Simulation summary

Formula, Space group, Method, Result
La3SbBiAs, C2/c, hybrid DFT (HSE06), volume of the unit cell 805.4 Å³; number of atoms in the cell 24
tetragonal Mg₂TiO₄, -, hybrid DFT (HSE06), volume of the unit cell (Z = 4) 298.8 Å³; volume per atom 10.67 Å³
orthorhombic Ge3 O8 Ti1, Pmmm, DFT (r2SCAN), volume of the unit cell (12 atoms) 115.8 Å³
tetragonal barium ruthenium mercury nitride (Ba₂RuHgN), P4/mmm, DFT (r2SCAN), volume of the unit cell (5 atoms) 129.1 Å³
monoclinic cesium tantalum tungsten oxide (CsTaWO₆), Cm, DFT (r2SCAN), volume of the unit cell (18 atoms) 290.7 Å³
tetragonal U-Mg-Ir compound UMg₃Ir₄, P4/mmm, DFT (r2SCAN), volume of the unit cell (8 atoms) 128.5 Å³
alpha-ZrSi, Pnma, PET-MAD-S 1.6 (machine-learned potential), volume of the unit cell 141.6 Å³; number of atoms in the cell 8
monoclinic Ca-Hf-Pd compound CaHf₅Pd, P2₁/m, DFT (r2SCAN), volume of the unit cell (14 atoms) 319.5 Å³; volume per atom 22.82 Å³
trigonal Ca6 O26 P6 Sr4, P3, DFT (r2SCAN), volume of the unit cell 555.2 Å³; number of formula units Z 1; volume per atom 13.22 Å³
hexagonal Ge2 N3 Y1, P6₃22, DFT (r2SCAN), volume of the unit cell 169.0 Å³; number of formula units Z 2
monoclinic S1 Se4 Ta2, Cm, PBE+D3(BJ), volume of the unit cell 306.1 Å³; number of atoms in the cell 14
cubic potassium barium mercury arsenide (KBaHgAs), F-43m, r²SCAN+rVV10, volume of the unit cell (Z = 4) 501.6 Å³
V11SiO24, P-1, r²SCAN+U, volume of the unit cell 347.8 Å³; number of atoms in the cell 36
beta-UO₃, P2₁, BEEF-vdW, volume of the unit cell 646.8 Å³; number of atoms in the cell 40
rhombohedral hafnium boride (HfB₂), R-3m, DFT (PBE), volume of the unit cell (hexagonal axes) 195.8 Å³; number of formula units Z 6
BaRh2Sn, P63/mmc, DFT (PBEsol), volume of the unit cell (Z = 2) 196.5 Å³